Within r2SCAN+rVV10, TiP2S8 (P-4n2, No. 118) is found to have a vibrational entropy (50 K) of 31 J/(mol K), a vibrational entropy (100 K) of 88 J/(mol K), a vibrational entropy (200 K) of 199 J/(mol K), a vibrational entropy (298 K) of 284 J/(mol K), a vibrational entropy (600 K) of 458 J/(mol K) and a vibrational entropy (1000 K) of 594 J/(mol K). Within r2SCAN+rVV10, Cu2HgGeTe3S (Cm) is found to have a vibrational entropy (50 K) of 62.4 J/(mol K), a vibrational entropy (100 K) of 142.4 J/(mol K), a vibrational entropy (200 K) of 256.0 J/(mol K), a vibrational entropy (298 K) of 330.4 J/(mol K), a vibrational entropy (600 K) of 466.4 J/(mol K) and a vibrational entropy (1000 K) of 568.0 J/(mol K). Gd2W2O9 (P21/c, No. 14) was studied in DFT-r2SCAN, where its vibrational entropy (50 K) equals 22 J/(mol K), its vibrational entropy (100 K) equals 74 J/(mol K), its vibrational entropy (200 K) equals 179 J/(mol K), its vibrational entropy (298 K) equals 268 J/(mol K), its vibrational entropy (600 K) equals 460 J/(mol K) and its vibrational entropy (1000 K) equals 618 J/(mol K). Measurements on Gd2W2O9 (P21/c) find a standard entropy of 361 J/(mol K) (298 K). Within DFT-r2SCAN, Zr6Pt7Al16 (Fm-3m) is found to have a vibrational entropy (50 K) of 67 J/(mol K), a vibrational entropy (100 K) of 241 J/(mol K), a vibrational entropy (200 K) of 568 J/(mol K), a vibrational entropy (298 K) of 815 J/(mol K), a vibrational entropy (600 K) of 1290 J/(mol K) and a vibrational entropy (1000 K) of 1653 J/(mol K). BaNb2O6 (C2/m, No. 12) was studied in DFT-r2SCAN, where its vibrational entropy (50 K) equals 20.7 J/(mol K), its vibrational entropy (100 K) equals 60.3 J/(mol K), its vibrational entropy (200 K) equals 136.8 J/(mol K), its vibrational entropy (298 K) equals 199.8 J/(mol K), its vibrational entropy (600 K) equals 333.9 J/(mol K) and its vibrational entropy (1000 K) equals 442.8 J/(mol K). Bi4MnS7 (C2/m, No. 12) was studied in DFT-r2SCAN, where its vibrational entropy (50 K) equals 86 J/(mol K), its vibrational entropy (100 K) equals 197 J/(mol K), its vibrational entropy (200 K) equals 361 J/(mol K), its vibrational entropy (298 K) equals 470 J/(mol K), its vibrational entropy (600 K) equals 674 J/(mol K) and its vibrational entropy (1000 K) equals 826 J/(mol K). K2MoO2(P2O7) (C2/c, No. 15) was studied in DFT-r2SCAN, where its vibrational entropy (50 K) equals 29 J/(mol K), its vibrational entropy (100 K) equals 90 J/(mol K), its vibrational entropy (200 K) equals 199 J/(mol K), its vibrational entropy (298 K) equals 287 J/(mol K), its vibrational entropy (600 K) equals 479 J/(mol K) and its vibrational entropy (1000 K) equals 643 J/(mol K). Within DFT-r2SCAN, CuInHfS4 (Imma, No. 74) is found to have a vibrational entropy (50 K) of 28.0 J/(mol K), a vibrational entropy (100 K) of 77.7 J/(mol K), a vibrational entropy (200 K) of 163.8 J/(mol K), a vibrational entropy (298 K) of 225.4 J/(mol K), a vibrational entropy (600 K) of 341.6 J/(mol K) and a vibrational entropy (1000 K) of 429.8 J/(mol K). Rh2Al9 (P21/c, No. 14) was studied in DFT-r2SCAN, where its vibrational entropy (50 K) equals 14 J/(mol K), its vibrational entropy (100 K) equals 69 J/(mol K), its vibrational entropy (200 K) equals 190 J/(mol K), its vibrational entropy (298 K) equals 283 J/(mol K), its vibrational entropy (600 K) equals 463 J/(mol K) and its vibrational entropy (1000 K) equals 601 J/(mol K). orthorhombic HoAlO3 was studied in DFT-r2SCAN, where its vibrational entropy (50 K) equals 4.5 J/(mol K), its vibrational entropy (100 K) equals 18.0 J/(mol K), its vibrational entropy (200 K) equals 50.5 J/(mol K), its vibrational entropy (298 K) equals 82.0 J/(mol K), its vibrational entropy (600 K) equals 154.5 J/(mol K) and its vibrational entropy (1000 K) equals 214.5 J/(mol K). Within DFT-r2SCAN, SrLaS2F (P4/nmm) is found to have a vibrational entropy (50 K) of 18.5 J/(mol K), a vibrational entropy (100 K) of 57.5 J/(mol K), a vibrational entropy (200 K) of 122.5 J/(mol K), a vibrational entropy (298 K) of 167.5 J/(mol K), a vibrational entropy (600 K) of 251.0 J/(mol K) and a vibrational entropy (1000 K) of 314.0 J/(mol K). Ba2TiSe4 (P21/m, No. 11) was studied in r2SCAN+rVV10, where its vibrational entropy (50 K) equals 54.6 J/(mol K), its vibrational entropy (100 K) equals 130.2 J/(mol K), its vibrational entropy (200 K) equals 230.3 J/(mol K), its vibrational entropy (298 K) equals 295.4 J/(mol K), its vibrational entropy (600 K) equals 413.7 J/(mol K) and its vibrational entropy (1000 K) equals 502.6 J/(mol K).